At the DFT (PBEsol) level, NaAg4Cl5 (I4/mmm) shows a unit cell volume (20 atoms) of 408.5 Å³.
At the DFT (r2SCAN) level, Sc4TiGa5 (P4/mmm) shows a unit cell volume of 180.9 Å³ and a number of atoms in the cell of 10.
At the DFT (PBEsol) level, HfZrTi2O8 (Pm) shows a unit cell volume of 127.4 Å³ and a number of formula units Z of 1.
At the DFT (PBEsol) level, GaB5N3P3 (Cm) shows a unit cell volume of 233.6 Å³ and a number of formula units Z of 2.
According to GFN1-xTB (tight binding), Si5Ge11 (Pm) has a unit cell volume of 376.2 Å³ and a number of formula units Z of 1.
At the GFN1-xTB (tight binding) level, TaMo3S8 (P-6m2) shows a unit cell volume of 211.8 Å³ and a number of formula units Z of 1.
At the HSE12s level, MgLaCu2 (Fm-3m) shows a unit cell volume of 339.4 Å³ and a number of formula units Z of 4.
At the DFT (PBE) level, CaNaO2 (P4/mmm) shows a unit cell volume (Z = 1) of 56.33 Å³.
According to DFT (r2SCAN), NaBa2CmTe4 (I4/mmm) has a unit cell volume (16 atoms) of 629.4 Å³.
According to WC, HfTiS4 (P21212) has a unit cell volume (12 atoms) of 237.7 Å³.
According to r²SCAN+rVV10, SrIn2As2 (P63/mmc) has a unit cell volume of 280.9 Å³, a number of atoms in the cell of 10 and a volume per atom of 28.09 Å³.
According to BEEF-vdW, Mo2IrRh (P4/mmm) has a unit cell volume (Z = 1) of 59.96 Å³ and a volume per atom of 14.99 Å³.
According to hybrid DFT (HSE06), ferroelectric LiTaO3 has a unit cell volume (hexagonal axes) of 315.0 Å³, a number of atoms in the cell of 30 and a volume per atom of 10.50 Å³.
According to HSEsol, KAsSe2 (Cc) has a unit cell volume (Z = 8) of 994.2 Å³.
At the DFT (PBEsol) level, Ti5W4 (P-3m1) shows a unit cell volume of 141.9 Å³, a number of formula units Z of 1 and a volume per atom of 15.77 Å³.
According to DFT (PBEsol), Pd4SnBi (F-43m) has a unit cell volume (24 atoms) of 431.5 Å³.
According to DFT (r2SCAN), HoIrSi (Pnma) has a unit cell volume (12 atoms) of 211.3 Å³.
At the DFT (r2SCAN) level, Mn6RhIrN (Pmmm) shows a unit cell volume (Z = 1) of 115.6 Å³.
According to DFT (r2SCAN), CeCoC2 (Cc) has a unit cell volume of 200.3 Å³, a number of atoms in the cell of 16 and a volume per atom of 12.52 Å³.
At the DFT (PBEsol) level, Cd2MgS2Se (Imm2) shows a unit cell volume of 300.8 Å³ and a number of formula units Z of 2.
According to AM05, CaNi2Zn2 (I4/mmm) has a unit cell volume of 159.5 Å³ and a number of formula units Z of 2.
At the PET-MAD-S 1.6 (machine-learned potential) level, Ba2Ag (Pnma) shows a unit cell volume (12 atoms) of 560.9 Å³.
At the DFT (r2SCAN) level, NaAlSi2O6 (P43212) shows a unit cell volume (40 atoms) of 528.8 Å³.
At the PBE+SOC level, CsRbH2 (P4/mmm) shows a unit cell volume (4 atoms) of 123.5 Å³.
At the DFT (PBE) level, Er2Fe2CoCu (Amm2) shows a unit cell volume of 377.3 Å³, a number of formula units Z of 4 and a volume per atom of 15.72 Å³.
At the WC level, InNaO (P4/mmm) shows a unit cell volume (3 atoms) of 50.45 Å³.
According to hybrid DFT (HSE06), Rb2I3BrF2 (Pmm2) has a unit cell volume of 282.3 Å³ and a number of formula units Z of 1.
According to SevenNet-l3i5 (machine-learned potential), AgCuGa2Se4 (I-4) has a unit cell volume of 387.3 Å³ and a number of formula units Z of 2.
At the DFT (r2SCAN) level, RbIO3 (R3m) shows a unit cell volume (hexagonal axes) of 280.7 Å³ and a number of atoms in the cell of 15.
According to DFT (LDA), RbCu3TeSe (P3m1) has a unit cell volume (6 atoms) of 159.1 Å³.
According to DFT (LDA), CaZn2P2 (P-3m1) has a unit cell volume of 89.29 Å³ and a number of formula units Z of 1.
According to DFT (r2SCAN), Ho2ScRu2Si3 (C2/m) has a unit cell volume of 580.5 Å³ and a number of atoms in the cell of 32.